Tl2UO6 (P321); r²SCAN+rVV10; volume of the conventional unit cell (Z = 3): 389.3 Å³
CdHgSe2 (P4/mmm); r2SCAN meta-GGA; volume of the conventional unit cell: 281.8 Å³; number of formula units Z: 3; volume per atom: 23.49 Å³
bcc Sn (Im-3m); SevenNet-l3i5 (machine-learned potential); volume of the conventional unit cell: 55.76 Å³; number of atoms in the cell: 2
r-BN (R3m); r²SCAN+rVV10; volume of the conventional unit cell (hexagonal axes, 6 atoms): 52.83 Å³
La₂RhZn₃Ga₄ intermetallic (P4̄m2, tetragonal); r2SCAN meta-GGA; volume of the conventional unit cell: 193.3 Å³; number of formula units Z: 1; volume per atom: 19.33 Å³
titanium niobium oxide TiNbO₄ (Cmmm, orthorhombic); MACE-MPA-0 (machine-learned potential); volume of the conventional unit cell: 138.3 Å³; number of atoms in the cell: 12; volume per atom: 11.52 Å³
LuBiO4 (C2/c); r²SCAN+D3(BJ)-ATM; volume of the conventional unit cell (Z = 4): 303.0 Å³
NbPtSSe₃ (P3m1, trigonal); r²SCAN+D3(BJ); volume of the conventional unit cell (Z = 1): 128.9 Å³
Zr2Ti2Ge3 (C2/m); PET-OMAD-S (machine-learned potential); volume of the conventional unit cell (Z = 2): 276.0 Å³; volume per atom: 19.71 Å³
rubidium scandium tin bromide RbScSnBr₆ (P312, trigonal); r²SCAN+rVV10; volume of the conventional unit cell (Z = 1): 328.9 Å³
ordered Ge₀.₆Si₀.₄ (Imm2, orthorhombic); r2SCAN meta-GGA; volume of the conventional unit cell (20 atoms): 432.2 Å³
La2ScInN4 (P4/mmm); GGA-PBEsol; volume of the conventional unit cell: 123.3 Å³; number of atoms in the cell: 8
strontium cobalt nitride Sr₃Co₂N₄ (I4/mmm, tetragonal); r2SCAN meta-GGA; volume of the conventional unit cell (18 atoms): 314.3 Å³; volume per atom: 17.46 Å³
ordered Ge₀.₅Si₂.₅N₄ (I4̄, tetragonal); GFN1-xTB (tight binding); volume of the conventional unit cell: 298.2 Å³; number of atoms in the cell: 28; volume per atom: 10.65 Å³
Ti4NbW3Cu4 (I4mm); r2SCAN meta-GGA; volume of the conventional unit cell: 354.7 Å³; number of formula units Z: 2
In₆GaAs₂PSb₄ (Cm, monoclinic); PET-MAD-S 1.6+D3(BJ) (machine-learned potential); volume of the conventional unit cell: 842.9 Å³; number of atoms in the cell: 28